Crystal; Symmetry; Case; Functional; Remark; Result
ScAlCO; P63mc, No. 186; -; rev-vdW-DF2; -; theoretical Eg (direct) 2.32 eV
silver copper chloride AgCu5Cl12; P-1, No. 2; -; HSE06 hybrid DFT; -; theoretical Eg (direct) 1.77 eV
Ba4HfN4; P-1; -; HSE06 hybrid DFT; -; "theoretical Eg (direct) 1.82 eV; theoretical band gap with SOC 1.82 eV; theoretical lowest direct energy gap with spin–orbit effects 1.82 eV"
magnesium silicide Mg9Si5; R32, No. 155; -; HSE06 hybrid DFT; -; "theoretical Eg (direct) 0.52 eV; theoretical band gap with SOC 0.28 eV; theoretical lowest direct energy gap with spin–orbit effects 0.51 eV"
CaV2O6; C2/m; -; GW (G₀W₀@r²SCAN); -; "theoretical Eg (direct) 5.20 eV; VBM quasiparticle weight Z 0.73; quasiparticle weight at the conduction band minimum 0.73"
Ag6Cl5F; C2/m, No. 12; -; HSE06 hybrid DFT; -; "theoretical Eg (direct) 2.12 eV; theoretical band gap with SOC 2.00 eV"
barium zinc tungsten oxide Ba2ZnWO6; Fm-3m, No. 225; based on the r2SCAN crystal structure; an optimally tuned hybrid with spin-orbit coupling; -; theoretical Eg (direct) 5.01 eV
SrSm2Al2O7; I4/mmm; -; HSE06 hybrid DFT; 4f levels left out; "theoretical Eg (direct) 5.41 eV; theoretical band gap with SOC 5.05 eV"